Calculated properties

GGA-PBEsol gives Ga3PAs2 in Cc a volume of the conventional unit cell (Z = 4) of 522.1 Å³.

SCAN gives Mg3Hg2Se5 in I-4m2 a cell volume of 544.6 Å³ and a number of formula units Z of 2.

PBE+U predicts that B7Gd3W in Cmcm, #63 has a volume of the unit cell of 541.2 Å³ and a number of formula units Z of 4.

PET-OMat-S (machine-learned potential) gives AuPd2Te6 in P-31m, #162 a conventional cell volume (9 atoms) of 231.3 Å³ and a volume per atom of 25.70 Å³.

r2SCAN+rVV10 predicts that CsAlGeS4 in I-4 has a unit cell volume of 393.7 Å³ and a number of atoms in the cell of 14.

GGA-PBEsol gives Ge2Bi2Se5 in Cm a unit-cell volume (Z = 2) of 476.0 Å³ and a volume per atom of 26.45 Å³.

DFT-LDA gives Ge2Pb2S3Se in R-3m, #166 a volume of the conventional unit cell (hexagonal axes, 24 atoms) of 529.8 Å³.

SevenNet-l3i5 (machine-learned potential) predicts that Mg3NiO8Si2 in Pmc2_1, #26 has a unit cell volume (28 atoms) of 296.7 Å³.

r2SCAN meta-GGA predicts that Ag3AsS4 in Pmn2_1, #31 has a volume of the conventional unit cell of 361.3 Å³ and a number of atoms in the cell of 16.

PBEsol, at 300 K with vibrations, on the crystal relaxed again in that gives hcp Re in P6_3/mmc, #194 a cell volume V (2 atoms) of 29.26 Å³ and a volume per atom of 14.63 Å³.

PBE+D3(BJ) predicts that B7N8Sb in Cm, #8 has a volume of the unit cell of 364.0 Å³, a number of formula units Z of 2 and a volume per atom of 11.37 Å³.

r2SCAN+rVV10 predicts that AuSbTe in P-3m1 has a unit cell volume of 151.3 Å³ and a number of formula units Z of 2.